tetragonal BaAuAl6 (P4/mmm); r²SCAN; reflectivity at 450 nm: 58 %; reflectivity at 550 nm: 53 %; reflectivity at 633 nm: 50 %; reflectivity at 650 nm: 49 %
CaLaRh4Sn2 (P-6m2); r²SCAN; reflectivity at 450 nm: 51 %; reflectivity at 550 nm: 54 %; reflectivity at 633 nm: 57 %; reflectivity at 650 nm: 58 %
rhombohedral LaYSeS (R3m); r²SCAN; reflectivity at 450 nm: 22 %; reflectivity at 550 nm: 37 %; reflectivity at 633 nm: 60 %; reflectivity at 650 nm: 64 %
rhombohedral MgCu9In2 (R-3m); r²SCAN; reflectivity at 450 nm: 66 %; reflectivity at 550 nm: 67 %; reflectivity at 633 nm: 70 %; reflectivity at 650 nm: 70 %
orthorhombic TaRh6Zn5 (Cmmm); r²SCAN; reflectivity at 450 nm: 52 %; reflectivity at 550 nm: 50 %; reflectivity at 633 nm: 51 %; reflectivity at 650 nm: 52 %
tetragonal Pd4AgAu5 (P4/mmm); r²SCAN; reflectivity at 450 nm: 53 %; reflectivity at 550 nm: 60 %; reflectivity at 633 nm: 64 %; reflectivity at 650 nm: 65 %
tetragonal Mg5Zn4Sn (P4/mmm); r²SCAN; reflectivity at 450 nm: 81 %; reflectivity at 550 nm: 76 %; reflectivity at 633 nm: 81 %; reflectivity at 650 nm: 84 %
tetragonal U2SnN2 (I4/mmm); r²SCAN; reflectivity at 450 nm: 41 %; reflectivity at 550 nm: 45 %; reflectivity at 633 nm: 48 %; reflectivity at 650 nm: 47 %